formula & space group & theory & remark & result & measured \\
\hline
ScNi5Zn7 & Imm2 & r²SCAN & - & energy above hull 23 meV/atom; cohesive energy 3.17 eV/atom; states at Fermi level 0.45 per eV per atom; unenhanced Sommerfeld coefficient 13.8 mJ/(mol K²); density 7.77 g/cm³ & - \\
ScFeRh2 & Fm-3m & r²SCAN & - & energy above hull 41 meV/atom; cohesive energy 5.51 eV/atom; states at Fermi level 0.45 per eV per atom; unenhanced Sommerfeld coefficient 4.20 mJ/(mol K²); density 8.57 g/cm³ & - \\
Sc2Fe2In & C2/m & r²SCAN & - & energy above hull 213 meV/atom; cohesive energy 4.07 eV/atom; states at Fermi level 0.78 per eV per atom; unenhanced Sommerfeld coefficient 9.15 mJ/(mol K²); density 5.95 g/cm³ & - \\
Rh2PdPt9 & P4/mmm & r²SCAN & - & energy above hull 9 meV/atom; cohesive energy 5.53 eV/atom; states at Fermi level 1.24 per eV per atom; unenhanced Sommerfeld coefficient 35.2 mJ/(mol K²); density 18.97 g/cm³ & - \\
Fe2AlGe & P4/mmm & r²SCAN & - & energy above hull 191 meV/atom; cohesive energy 4.18 eV/atom; states at Fermi level 0.65 per eV per atom; unenhanced Sommerfeld coefficient 6.08 mJ/(mol K²); density 7.14 g/cm³ & - \\
Sc5Cu4Au & P4/mmm & r²SCAN & - & energy above hull 10 meV/atom; cohesive energy 4.30 eV/atom; states at Fermi level 0.62 per eV per atom; unenhanced Sommerfeld coefficient 14.6 mJ/(mol K²); density 6.43 g/cm³; formation energy with spin-orbit coupling -0.394 eV/atom & - \\
Ni2ZnIn2 & Immm & r²SCAN & - & energy above hull 65 meV/atom; cohesive energy 3.28 eV/atom; states at Fermi level 0.45 per eV per atom; unenhanced Sommerfeld coefficient 5.30 mJ/(mol K²); density 8.75 g/cm³ & - \\
Tm2CdGe2 & P4/mbm & r²SCAN & - & energy above hull 0.0 meV/atom; states at Fermi level 0.27 per eV per atom; unenhanced Sommerfeld coefficient 3.15 mJ/(mol K²); density 9.27 g/cm³ & - \\
LaNi5Ga2 & Immm & r²SCAN & - & energy above hull 113 meV/atom; cohesive energy 4.41 eV/atom; states at Fermi level 0.53 per eV per atom; unenhanced Sommerfeld coefficient 10.08 mJ/(mol K²); density 8.15 g/cm³ & - \\
TbAu2Al2 & P4/nmm & r²SCAN & 4f levels left out & energy above hull 0.0 meV/atom; states at Fermi level 0.40 per eV per atom; unenhanced Sommerfeld coefficient 4.75 mJ/(mol K²); density 10.35 g/cm³; formation energy with spin-orbit coupling -0.796 eV/atom & - \\
CuAg3Au2 & P-1 & r²SCAN & - & energy above hull 52 meV/atom; cohesive energy 3.23 eV/atom; states at Fermi level 0.26 per eV per atom; unenhanced Sommerfeld coefficient 3.72 mJ/(mol K²); density 13.13 g/cm³; formation energy with spin-orbit coupling -0.011 eV/atom & - \\
fcc Ag & - & r²SCAN & - & energy above hull 0.0 meV/atom; cohesive energy 2.87 eV/atom; states at Fermi level 0.26 per eV per atom; unenhanced Sommerfeld coefficient 0.61 mJ/(mol K²); density 10.36 g/cm³ & cohesive energy 284.6 kJ/mol (fcc), Sommerfeld coefficient 0.646 mJ/(mol K²) (low-temperature specific heat), density 10.49 g/cm³ (at STP) \\